Calculated properties

compound	method	result
rhombohedral YOF(0001)/trigonal MgI2(0001) interface	r2SCAN+rVV10	separation work 0.20 J m-2; minimum distance across the interface d_min 3.27 Å; interface dipole 0.14 eV
I4/mmm La2BiO2(101) on Fm-3m Ag(100), fit 2	r2SCAN+rVV10	separation work 1.09 J m-2; minimum distance across the interface d_min 2.70 Å; work function difference (La2BiO2 minus Ag) -0.825 eV